Computed values

Crystal  Symmetry  System  Theory  Remark  Result
Zn2BeO3  Imm2  at 600 K  r2SCAN meta-GGA  -  third- to second-order force ratio F3/F2 in percent at classical thermal displacements 25; four-phonon scattering as a percentage of all scattering of heat-carrying phonons 12; wave-like tunneling share of κL in percent 4
Ca6Mg2P  Fm-3m  -  r2SCAN meta-GGA  -  intensity reflection coefficient at 450 nm 43 %; intensity reflection coefficient at 550 nm 38 %; intensity reflection coefficient at 633 nm 58 %; intensity reflection coefficient at 650 nm 59 %
rock-salt stannous selenide(111) slab  -  terminated by half a layer of Sn, with Se beneath  r2SCAN+rVV10  -  surface formation energy 0.41 J m⁻²
BaCoP2O7  P21/c  -  HSE06 hybrid DFT  -  size of the largest magnetic moment inside any cobalt atomic sphere 2.61 Bohr magnetons
Mg2Sc2MnS6  C2/m  -  HSE06 hybrid DFT  -  largest local magnetic moment (spin contribution) 4.530 Bohr magnetons
Cu2InGaTeS3  P1  -  AMSET without the carriers' screening of phonons (r2SCAN's bands fitted to HSE06's, with spin-orbit coupling)  -  μp at 600 K from AMSET 23 cm2/V·s; maximum p-type power factor at 600 K from AMSET 20.5 μW/(cm K²); S (AMSET, p = 10¹⁹ cm⁻³, T = 600 K) 440 μV/K; maximum p-type thermoelectric figure of merit at 600 K (assumed κL) 0.71; hole mobility μh at 600 K along the second-highest-mobility axis (AMSET) 20 cm2/V·s; hole POP scattering rate at 600 K (undoped crystal) 88.2 per ps
Ti3NbC4  Cmmm  -  r2SCAN meta-GGA  -  F_vib(50 K) 80 meV atom⁻¹; F_vib(100 K) 79 meV atom⁻¹; F_vib(200 K) 74 meV atom⁻¹; F_vib(298 K) 63 meV atom⁻¹; F_vib(1000 K) -146 meV atom⁻¹
K2Hf3Pd9As3P4(21-30) slab  P-6  -  r2SCAN+rVV10  perhaps lowered by a distortion  surface formation energy 1.14 J m⁻²
CsCrSe2  R-3m  -  MACE-MPA-0 (machine-learned potential)  without LO-TO splitting  highest optical phonon frequency at Γ 230 1/cm
Ba2MgAl2As4  C2/m  -  HSE06 hybrid DFT  -  calculated lowest direct bandgap 1.15 eV; calculated fundamental gap including spin–orbit effects 0.84 eV
BeGeN2  Pna21  at 600 K  r2SCAN meta-GGA  -  phonon thermal conductivity in the a direction inside one 100 nm grain 13 W/(m·K); single-grain lattice thermal conductivity κl (b axis, 100 nm grain) 13 W/(m·K); lattice thermal conductivity along the c axis within a single 100 nm grain 14 W/(m·K)
BaPdTeO6  P312  Sb on the Te site  HSE06 hybrid DFT  -  acceptor level (0/−) above Ev 0.81 eV; acceptor level (0/−) below Ec 2.50 eV
ThCr2Si2-type BaZn2P2(103) slab  -  Zn-terminated, with P beneath, from the bulk band edges  HSE06 hybrid DFT  -  surface electron affinity χ 3.44 eV
ordered ScGa0.75Al0.25  Pmm2  -  r2SCAN meta-GGA  -  EFG Vzz (Al) 0.82 ×10²¹ V/m²; aluminum electric field gradient (EFG) asymmetry parameter 0.30; magnitude of e²qQ/h at the Al site 2.91 MHz; highest NQR transition frequency for Al 0.858 MHz
Zr2Zn3Sn  Fmmm  -  r2SCAN meta-GGA  -  worst-axis ρ0λ 43.0 ×10⁻¹⁶ Ω m²
NaMgIrH6  P-43m  -  r2SCAN meta-GGA  -  energy above the ground-state hull 0.0 meV atom⁻¹; cohesive energy per atom 3.13 eV per atom; crystallographic density Dx 5.02 g/cm3; ΔEf with SOC -0.470 eV per atom
Mo2ZnC  R3m  -  r2SCAN meta-GGA  -  calculated electronic band gap 0.00 eV
Nb6RuPd  I4/mmm  -  r2SCAN meta-GGA  -  calculated electronic band gap 0.00 eV
tetragonal inverse spinel magnesium orthostannate  -  -  r2SCAN meta-GGA  signs depend on the cell's orientation  piezoelectric coefficient d14 0.1 pC/N
CsNaSn2O3  C2  -  DFT (PBEsol)  -  electron effective mass m* 0.70 m₀
TiVCr2N4  Pm  -  DFT (PBEsol)  doubtful: it relaxed to a cell whose proportions differ from the given one's by over 8%  D(E) averaged from about 0.4 eV below to about 0.4 eV above EF 0.562 states/eV per atom; spin polarization around the Fermi energy 17.93 %; largest local magnetic moment (spin contribution) 2.304 Bohr magnetons; relative energy vs. Pmmm ordering 5.638 meV atom⁻¹
SrCuSb  P63/mmc  at 300 K  r2SCAN+rVV10  -  third- to second-order force ratio F3/F2 in percent at classical thermal displacements 20; four-phonon scattering as a percentage of all scattering of heat-carrying phonons 10; wave-like tunneling share of κL in percent 1
TbPdGa  Pnma  -  r2SCAN meta-GGA  -  L* (CIELAB colour) 77; CIELAB red-green coordinate a* 4; CIELAB b* 11; C* value in CIELAB color space 11
Pr2IrSi3  P6/mmm  -  r2SCAN meta-GGA  -  shear modulus of elasticity 69 GPa; modulus of elasticity 171 GPa
NiMn4O8  C2/m  -  r2SCAN+U  -  elastic modulus c11 137 GPa; elastic modulus c12 45.1 GPa; elastic modulus c13 21.3 GPa; elastic modulus c22 363 GPa; elastic modulus c23 66.3 GPa; elastic modulus c33 214 GPa
Rb4InU3O12  I4/mmm  -  r2SCAN+U  -  total spin moment M_spin with spin–orbit coupling (SOC) 0.94 μB per formula unit
GdCuO2  P63/mmc  -1% biaxial strain in the (0001) plane  r2SCAN meta-GGA  -  largest local magnetic moment (spin contribution) 6.912 Bohr magnetons; strain energy Es 1.893 meV atom⁻¹; average in-plane stress (tensile positive) -1.920 GPa
AgAlSiS4  I-4  +1% biaxial strain in the (001) plane  r2SCAN+D4  -  softest optical mode frequency at q = 0 (negative if unstable) 65.03 1/cm; average high-frequency dielectric constant 4.983; isotropically averaged refractive index n(λ → ∞) 2.232; birefringence (ne − no) -0.027
ScPt2Sn  Cmcm  -  HSE06 hybrid DFT  -  calculated electronic band gap 0.00 eV
Sr3Nb4O12  Im-3  W substituting for Nb, 1 in 8  r2SCAN meta-GGA  -  D(E) averaged from about 0.4 eV below to about 0.4 eV above EF 0.201 states/eV per atom
Pt3Pb2Te2  Pmmn  -  r2SCAN, from the optical spectrum  -  plasma frequency of the Drude term 3.01 eV
CaZnSi2O6  C2/c  -  r2SCAN meta-GGA  -  ratio of bulk modulus to shear modulus 1.76; longitudinal wave velocity 6.82 km s⁻¹; S-wave velocity VS 3.88 km s⁻¹; Debye velocity 4.31 km s⁻¹; Debye temp. 553 K; minimum lattice thermal conductivity 1.5 W/(m·K)